Simulation summary

compound & symmetry & case & theory & remark & result & measured \\
\hline
N3V4(100) & #139 & 10.1 Å thick & vdW-DF3-opt1 & - & E_vac − EF 3.80 eV & - \\
La2O5Sr2 & #64 & p-type conduction & HSE06 + spin-orbit coupling & - & S (300 K, doping 1e+18 cm⁻³) 634 uV/K; S (300 K, doping 1e+19 cm⁻³) 436 uV/K; S (300 K, doping 1e+20 cm⁻³) 244 uV/K; S (300 K, doping 1e+21 cm⁻³) 99 uV/K & - \\
bixbyite In2O3 & Ia-3 & Ga on In's site next to interstitial F & r2SCAN & Ga_In–F_i can rearrange into a lower defect; F_i can rearrange into a lower defect & complex binding energy (isolated defects minus complex) for (Ga_In-F_i) (q = 0) from Ga_In (q = 0) + F_i (q = 0) 0.37 eV; complex binding energy (isolated defects minus complex) for (Ga_In-F_i) (q = -1) from Ga_In (q = 0) + F_i (q = -1) 0.16 eV & - \\
BiCdFSr & #129 & uniaxial strain ε = -1% along [110] & PBEsol+D3(BJ) & - & theoretical smallest direct gap 0.216 eV & - \\
B2F8Ge & #5 & - & r2SCAN+rVV10 & - & energy above the hull (EAH) 1 meV per atom; cohesive energy (E_coh) 4.97 eV per atom; ρ_calc 3.20 g/cm³ & - \\
PuVCl6 & C2/m & - & r2SCAN+U+rVV10 & - & per-atom electron population of the occupied Pu(6d) states 1.9; per-atom electron population of the occupied Pu(5f) states 5.1; centroid of the occupied Pu 5f PDOS (EF = 0) -1.31 eV; per-atom electron population of the occupied V(3d) states 3.4; centroid of the occupied V 3d PDOS (EF = 0) -2.33 eV; per-atom electron population of the occupied Cl(3p) states 5.4 & - \\
Y3Zn11 & #71 & - & r2SCAN & - & real permittivity ε′ at 633 nm -8.6; Im(ε) at 633 nm 19 & - \\
C11H15BO3 & #2 & - & r2SCAN+rVV10 & - & E_form -0.36 eV per atom & - \\
Hf3Ni3Sb4 & #220 & - & r2SCAN & - & theoretical E_gap 0.66 eV & - \\
F7SrTa & #11 & Sr-site Li (Li_Sr) & r2SCAN with HSE06 band edges & further charges may be stable & number of unpaired electrons in the 0 charge state 1; number of unpaired electrons in the -1 charge state 0.00 & - \\
Ba3Fe2O9Rh & #186 & - & r2SCAN+U & - & one-dimensional rms displacement of Ba atoms at 298 K 0.081 angstrom; one-dimensional rms displacement of Fe atoms at 298 K 0.067 angstrom; one-dimensional rms displacement of Rh atoms at 298 K 0.059 angstrom; one-dimensional rms displacement of O atoms at 298 K 0.088 angstrom & - \\
GaInSe2 & #156 & [11-20], [0001] shear strain component = +3% & rVV10 & - & minimum optical phonon frequency ω_min at the Γ point (imaginary modes negative) 17.10 1/cm & - \\
PtAs2 & Pa-3 & - & revPBE+D3 & - & theoretical E_gap 0.30 eV & band gap = 0.8 eV (thermal gap) \\
KMn2Cr3Te8 & C2/m & - & r2SCAN+rVV10 & - & ωp 1.95 eV; rms band velocity at the Fermi level 3.21 ×10⁵ m/s; electrical resistivity times electron MFP 44.6 ×10⁻¹⁶ Ω m²; smallest intraband plasma frequency 1.35 eV; largest principal plasma frequency 2.56 eV; ρλ product along the best axis 27.1 ×10⁻¹⁶ Ω m² & - \\
cubic ZnS (100)/orthorhombic perovskite BaTiO3 (010) stack & - & - & r2SCAN+rVV10 with HSE06 band edges & - & valence band offset of ZnS with respect to BaTiO3 1.62 eV; conduction band offset of ZnS with respect to BaTiO3 1.51 eV & - \\
Al2InN4Y & #156 & neutral Y on the In site (Y_In), +3% biaxial epitaxial strain on (0001) (ordered-phase indexing), 32-atom simulation cell, elemental phases as reference & PBEsol & - & ΔEf -2.94 eV & - \\
Bi2Pt3Sb & #194 & - & r2SCAN+rVV10 & - & E_form -0.31 eV per atom & - \\
La2Ir4GaGe3 & P-4m2 & - & r2SCAN & - & real permittivity ε′ at 633 nm 2.4; Im(ε) at 633 nm 16 & - \\
SrCl2·2H2O & C2/c & - & r2SCAN+rVV10 & - & shortest O–H bond length 0.98 angstrom; shortest H–Cl bond length 2.08 angstrom; shortest Sr–O bond length 2.64 angstrom & - \\
SrTb2O4 & Pnma & at 300 K & r2SCAN & - & median vg (heat carriers, highest-κ direction) 2.0 km/s; median phonon scattering time for heat-carrying modes in the direction of best heat conduction 4.9 ps & - \\
cadmium oxide & #160 & - & HSEsol & - & theoretical E_gap 0.93 eV & CdO (Fm-3m): optical gap = 2.3 eV (direct) \\
NaYO2 & I41/amd & - & PBEsol & - & minimum optical phonon frequency ω_min at the Γ point (imaginary modes negative) 82.71 1/cm; Tr(κL)/3 at 300 K 8.531 W/m-K; basal-plane (⊥ c) lattice thermal conductivity at T = 300 K 9.463 W/m-K; κL along the c axis at 300 K 6.669 W/m-K; lattice thermal conductivity (κxx + κyy + κzz)/3 at 300 K with one isotope per element 8.533 W/m-K & - \\
SnO & Pmn21 & - & r2SCAN and r2SCAN+rVV10 & signs depend on the cell's orientation & electronic term of the EO tensor element r23 0.06 pm/V; electronic term of the EO tensor element r42 0.07 pm/V; electronic term of the EO tensor element r33 0.07 pm/V; electronic term of the EO tensor element r51 1.32 pm/V; electronic term of the EO tensor element r13 1.00 pm/V & - \\
Al2CaMg2 & #139 & - & r2SCAN & - & magnitude of CQ(Mg) 3.30 MHz; highest Mg NQR frequency 0.990 MHz; EFG Vzz (Al) -1.85 ×10²¹ V/m²; electric field gradient asymmetry η at the aluminum nucleus 0.00; magnitude of CQ(Al) 6.56 MHz; highest Al NQR frequency 1.97 MHz & - \\